First-principles data

ordered In₀.₁₂₅Ga₀.₈₇₅Se₀.₆₂₅S₀.₃₇₅ (#156)
functional: PET-MAD-S 1.6+D3(BJ) (machine-learned potential)
cell volume V: 380.4 Å³
number of atoms in the cell: 16

Sr₃MgO (#221)
functional: AM05
cell volume V: 144.3 Å³
number of atoms in the cell: 5

Cd2Ta2O7 (C2/m)
functional: SevenNet-l3i5 (machine-learned potential)
cell volume V: 353.8 Å³
number of atoms in the cell: 22
volume per atom: 16.08 Å³

MoGe (#129)
functional: PET-OMAD-S (machine-learned potential)
cell volume V: 59.62 Å³
number of atoms in the cell: 4

Zr2Pd9Zn (P4/mmm)
functional: r²SCAN
cell volume V (Z = 1): 186.6 Å³

SrFe2As2 (I4/mmm)
functional: vdW-DF-cx
cell volume V: 179.3 Å³
number of formula units Z: 2

Ge₇STe₆ (#166)
functional: GGA-PBEsol
cell volume V (hexagonal axes): 1036 Å³
number of formula units Z: 3

SrPb₄S₅ (#71)
functional: MACE-MPA-0 (machine-learned potential)
cell volume V (Z = 2): 547.5 Å³

Al (aluminum) (#223)
functional: HSE
cell volume V: 133.7 Å³
number of atoms in the cell: 8

CaCl2 (Pnma)
functional: r²SCAN
cell volume V (12 atoms): 351.3 Å³

ZrW₂Si₆ (#21)
functional: r2SCAN+rVV10
cell volume V: 256.0 Å³
number of formula units Z: 2

CaZn (#221)
functional: HSE12s
cell volume V (Z = 1): 51.87 Å³

Ta₅Si (#10)
functional: PET-OMat-S (machine-learned potential)
remark: doubtful
cell volume V (6 atoms): 104.6 Å³
volume per atom: 17.43 Å³

SnPbSeTe (P63mc)
functional: rVV10
cell volume V: 310.2 Å³
number of atoms in the cell: 8

Co₂SiO₄ (cobalt(II) orthosilicate) (#62)
functional: r²SCAN
cell volume V (28 atoms): 292.3 Å³

BaSr3Hf2O7S (Cmmm)
functional: r²SCAN
cell volume V (Z = 4): 934.1 Å³